Calculated properties

Compound  Space group  Method  Bulk modulus [GPa]
InMg2  P-62m, #189  r²SCAN  46